r2SCAN gives Y2Pt8Sb in Amm2 a worst-axis ρ0λ of 35.1 ×10⁻¹⁶ Ω m².